Q: What does r2SCAN+rVV10 shifted to the HSE06 gap give for C11H11F3N2O3S in P-1?
A: The refractive index n (λ → ∞) is 1.68, the ε_∞ is 2.81, the index of refraction n for 589 nm light is 1.71, the birefringence Δn at long wavelengths is 0.301, the birefringence at 589 nm is 0.344 and the V-number is 26.

Task: estimate the r2SCAN+U shifted to the HSE06 gap result for NaZnVF6 in P-31c.
Answer: refractive index n (λ → ∞) 1.46, ε_∞ 2.14, index of refraction n for 589 nm light 1.47, birefringence Δn at long wavelengths 0.043, birefringence at 589 nm 0.045 and V-number 71

Task: estimate the r2SCAN+rVV10 shifted to the HSE06 gap result for Rb3PaPu3Se8 in R-3m.
Answer: refractive index n (λ → ∞) 2.25, ε_∞ 5.06, index of refraction n for 589 nm light 2.55, birefringence Δn at long wavelengths 0.296, birefringence at 589 nm 0.613 and direct-transition absorption onset at α = 1 × 10⁴ cm⁻¹ 1.90 eV

Task: estimate the r2SCAN+U shifted to the HSE06 gap result for AgCdFeF6 in P42nm.
Answer: refractive index n (λ → ∞) 1.61, ε_∞ 2.58, index of refraction n for 589 nm light 1.64, birefringence Δn at long wavelengths 0.009, birefringence at 589 nm 0.005 and V-number 18